Computed values

B2Al5P7 (space group R3m)
functional: DFT-PBEsol
volume of the conventional unit cell (hexagonal axes): 752.2 Å³
number of atoms in the cell: 42
volume per atom: 17.91 Å³

CdZnSeTe (space group R3m)
functional: DFT (LDA)
unit cell volume (hexagonal axes): 322.3 Å³
number of formula units Z: 3
volume per atom: 26.86 Å³

Ta3SnC (space group Cmcm)
functional: DFT-r2SCAN
unit cell volume: 321.2 Å³
number of formula units Z: 4

Y2MoO6 (space group P212121)
functional: DFT-r2SCAN
unit cell volume (Z = 8): 926.6 Å³

Ni2AuAgSn4 (space group C2/m)
functional: r2SCAN+rVV10
unit cell volume: 309.6 Å³
number of atoms in the cell: 16
volume per atom: 19.35 Å³

Ba2CuAuO4 (space group P4/mmm, No. 123)
functional: HISS
conventional cell volume (8 atoms): 135.1 Å³

C10H3Br2Cl2IN2 (space group P1, No. 1)
functional: r2SCAN+D3(BJ)
volume of the conventional unit cell (40 atoms): 665.6 Å³

Rb2Mn3S4 (space group P1)
functional: r2SCAN+rVV10
unit-cell volume (18 atoms): 429.8 Å³
volume per atom: 23.88 Å³

Ni2PdSe4 (space group Fd-3m, No. 227)
functional: DFT-r2SCAN
unit cell volume (56 atoms): 1047 Å³

ordered SnS0.25Se1.25Te0.5 (space group P3m1, No. 156)
functional: PBE+D3
volume of the unit cell: 333.9 Å³
number of atoms in the cell: 12

TiPtNi2Si4 (space group Pm)
functional: DFT-PBEsol
conventional cell volume (Z = 1): 108.4 Å³

δ-AuSn (space group P63/mmc)
functional: SCAN
volume of the unit cell: 89.08 Å³
number of formula units Z: 2

TaV4WC6 (space group P-6, No. 174)
functional: PET-OMat-S (machine-learned potential)
cell volume (12 atoms): 118.1 Å³

Na3Sc7S12 (space group C2/m, No. 12)
functional: DFT-r2SCAN
volume of the conventional unit cell: 908.2 Å³
number of atoms in the cell: 44

Sc3CoBC3 (space group Cm)
functional: DFT-PBE
conventional cell volume: 185.0 Å³
number of formula units Z: 2

CsZn2BO3Cl2 (space group R32, No. 155)
functional: r2SCANh
cell volume (hexagonal axes): 624.3 Å³
number of atoms in the cell: 27
volume per atom: 23.12 Å³

NaBTiO4 (space group I-4, No. 82)
functional: DFT-HSE06
unit-cell volume (14 atoms): 177.4 Å³

Li2Cu4BiAsO8 (space group P4mm, No. 99)
functional: SevenNet-0 (machine-learned potential)
unit-cell volume (16 atoms): 198.2 Å³
volume per atom: 12.39 Å³

NbRuAs (space group F-43m, No. 216)
functional: PET-OMat-S+D3(BJ) (machine-learned potential)
volume of the conventional unit cell (12 atoms): 207.2 Å³

Pd4Si (space group P4/nmm, No. 129)
functional: DFT-r2SCAN
unit cell volume: 151.9 Å³
number of atoms in the cell: 10

NiAl5 (space group C2/m, No. 12)
functional: optB86b-vdW
cell volume V (12 atoms): 177.8 Å³

chalcopyrite AgTlSe2 (space group I-42d)
functional: PBEsol+D3(BJ)
unit cell volume (Z = 4): 437.9 Å³
volume per atom: 27.37 Å³

TbH2O2Cl (space group P21/m, No. 11)
functional: DFT-r2SCAN
remark: not the ground state
unit cell volume: 144.1 Å³
number of atoms in the cell: 12

Re5Al (space group Cmmm, No. 65)
functional: MS-B86bl
unit cell volume (Z = 2): 174.3 Å³
volume per atom: 14.53 Å³